Computed values

Sr₃Bi₂O₆ in I4/mmm was studied in r²SCAN, where its formation enthalpy equals -2.11 eV/atom.
La2FeNiGe4 in Amm2 was studied in r²SCAN, where its plasma frequency equals 2.27 eV, its RMS Fermi velocity equals 3.21 ×10⁵ m/s, its ρ·λ equals 33.2 ×10⁻¹⁶ Ω m², its smallest principal plasma frequency equals 2.06 eV, its maximum plasma energy ħω_p equals 2.58 eV and its ρλ product along the best axis equals 25.0 ×10⁻¹⁶ Ω m².
YB₂ (10-11) [P6/mmm] on a ScRh₃ (111) [Pm-3m] substrate was studied in r2SCAN+rVV10, where its separation work equals 3.58 J/m2, its closest atomic contact across the interface equals 2.14 Å and its contact potential difference Φ(YB₂) − Φ(ScRh₃) equals -1.01 eV.
Within r²SCAN, BaIn₂Ga in Amm2 (remark: elastically unstable) is found to have a C44 of 20.0 GPa, a C55 of -31.3 GPa and a C66 of 14.1 GPa.
Within r²SCAN, Cr₅Al in Cmmm is found to have an interband ε2 at 3 eV of 23 and an interband ε2 at 5 eV of 11.
Na₂Al₂SSe₃ in C2 (on the lattice of Ag2Al2SSe3) was studied in r2SCAN+D3(BJ)-ATM, where its mean high-frequency relative permittivity equals 4.130 and its isotropically averaged refractive index n(λ → ∞) equals 2.032.
Within r²SCAN, CaMgAu₂Al₂ in P-3m1 is found to have a modulus of rigidity of 36.7 GPa, an elastic modulus of 94.2 GPa, a negative ratio of transverse to axial strain of 0.28, a crystallographic density Dx of 7.00 g/cm^3, an incompressibility K of 65.9 GPa and a universal elastic anisotropy index of 0.67.
Within r²SCAN, AgMgVO₄ in I-4 is found to have a n (E ⊥ c) of 1.820 and a refractive index for light polarized along the c axis of 1.905.
KCo2S2 in I4/mmm was studied in r²SCAN, where its magnetic moment per atom equals 0.00 Bohr magnetons per atom.
Nb₂PdTe₆ in P-31m was studied in r2SCAN+rVV10, where its crystallographic density Dx equals 7.03 g/cm^3, its E_hull (compound itself excluded from the hull) equals 138 meV per atom, its cohesive energy per atom equals 4.01 eV/atom and its total density of states (TDOS) at EF equals 0.66 per eV per atom.
Within isotropic Eliashberg theory in r2SCAN, Ni₅Si₃ in P6₃/mcm is found to have an isotropic Eliashberg Tc (r2SCAN, SOC-corrected where applicable) of 0.0 K.
Within r²SCAN, Ca₄ScSn₃ in I4/mcm is found to have a modulus of rigidity of 21.8 GPa, an elastic modulus of 55.5 GPa, a negative ratio of transverse to axial strain of 0.27, a crystallographic density Dx of 3.99 g/cm^3, an incompressibility K of 39.7 GPa and a universal elastic anisotropy index of 0.91.
Within r2SCAN+rVV10 with HSE06 band edges, a film of Cu (111) on TeO₂ (101) is found to have a Schottky barrier Φn of 1.52 eV.
LiAm(CN₂)₂ in P2₁/m was studied in HSE06, where its calculated min. direct gap equals 2.20 eV.
Within r²SCAN, L10 TiIr is found to have an absolute Raman scattering efficiency of the strongest line of 0 ×10⁻⁹ per cm per sr and a Raman efficiency (total) of 0 ×10⁻⁹ per cm per sr.
CsScGeBr6 in P312 was studied in r2SCAN+rVV10, where its me* (DOS) equals 27 mₑ, its electron effective density of states (Nc) at 300 K equals 3.6e+21 per cm³, its E_CB2 − E_CB1 equals 0.00 eV, its mh* equals 12 mₑ, its DOS effective mass m*_DOS (holes) equals 19 mₑ and its effective DOS Nv (T = 300 K) equals 2e+21 per cm³.
Fe₃Co₄Ni₃ in P3m1 was studied in MACE-MPA-0 (machine-learned potential) (remark: without LO-TO splitting), where its highest Γ-point phonon frequency equals 265 cm^-1.
Within HSE06, the complex formed by a Si-for-Hf substitution and a Si-for-Hf substitution in monoclinic HfO₂ (remark: some electrons of Si_Hf–Si_Hf(-4) may be the host's own; Si_Hf–Si_Hf(-4) may not be converged; shallow levels aren't counted) is found to have a lowest charge at which the defect is stable of -4 e.
RbNaLaBr5 in C2/c was studied in r2SCAN+rVV10, where its absolute value of the nuclear quadrupole coupling constant of sodium equals 1.27 MHz, its highest nuclear quadrupole resonance frequency of sodium equals 0.660 MHz, its zz component of the La electric-field-gradient tensor in its principal axis system equals 6.54 ×10²¹ V/m², its La-site field-gradient asymmetry parameter equals 0.87, its absolute value of the nuclear quadrupole coupling constant of lanthanum equals 32.6 MHz and its highest nuclear quadrupole resonance frequency of lanthanum equals 6.41 MHz.
BiP3O9 in C2221 was studied in r2SCAN+SOC, where its spin splitting of the valence band equals 4 meV and its magnitude of the conduction-band spin splitting equals 22 meV.
Within r²SCAN, Ti2NbP in Pnma is found to have an absolute value of the nuclear quadrupole coupling constant of niobium of 20.4 MHz, a highest nuclear quadrupole resonance frequency of niobium of 3.38 MHz, a zz component of the P electric-field-gradient tensor in its principal axis system of 1.64 ×10²¹ V/m² and a P-site field-gradient asymmetry parameter of 0.26.
Within r²SCAN, Y8RuPd2 in C2/m is found to have a (ρλ)_max (worst transport axis) of 34.5 ×10⁻¹⁶ Ω m² and a transport spin polarization of 0.0 %.
Within r2SCAN+rVV10, a-Al₀.₄₆Lu₀.₃₈Hf₀.₁₆O₁.₅₈ (remark: a learned potential made the glass) is found to have a glass-limit thermal conductivity at 300 K from Cahill's formula of 0.97 W/(m K), a Cahill minimum lattice thermal conductivity κ_min at high temperature of 1.1 W/(m K), a longitudinal elastic wave speed of 5.08 km s⁻¹ and a vT of 2.74 km s⁻¹.
The (110) surface of Sc2SbTe in P4/mmm (14.5 Å film) was studied in BEEF-vdW (remark: doubtful: it includes the strain energy of another functional's geometry), where its surface formation energy equals 0.44 J/m2.